## monoclinic Y2GeSiO7 (Cm)
SevenNet-l3i5+D3(BJ) (machine-learned potential) results
unit cell volume (22 atoms): 302.2 Å³
volume per atom: 13.74 Å³

## monoclinic KRa2IO6 (C2/m)
r²SCAN results
unit cell volume: 334.4 Å³
number of atoms in the cell: 20
volume per atom: 16.72 Å³

## orthorhombic Ta2RuCo2Ni3 (Amm2)
N12 results
remark: doubtful
unit cell volume (16 atoms): 195.7 Å³
volume per atom: 12.23 Å³

## tetragonal Ti4Cu3PtAl8 (I4/mmm)
GGA-PBEsol results
unit cell volume: 464.1 Å³
number of atoms in the cell: 32
volume per atom: 14.50 Å³

## tetragonal LiSbSe2 (I4_1/amd)
GGA-PBEsol results
unit cell volume (16 atoms): 358.1 Å³

## rhombohedral Ca2Rh3Zn (R-3m)
r²SCAN results
unit cell volume (hexagonal axes): 317.3 Å³
number of atoms in the cell: 18

## monoclinic CuMg11Ni12O24 (Cm)
r²SCAN+U results
unit cell volume: 882.2 Å³
number of atoms in the cell: 96

## cubic LiTl2CrF6 (Fm-3m)
r²SCAN results
unit cell volume (40 atoms): 553.6 Å³

## hcp argon
PBEsol+D3(BJ) results
unit cell volume (2 atoms): 71.19 Å³

## orthorhombic BaBi2S4 (Cmcm)
PET-OMat-S (machine-learned potential) results
unit cell volume (28 atoms): 787.7 Å³

## cubic CaAu4Bi (F-43m)
r²SCAN results
unit cell volume (24 atoms): 510.5 Å³

## orthorhombic MgAgO2 (Cmmm)
GGA-PBEsol results
unit cell volume (Z = 4): 175.3 Å³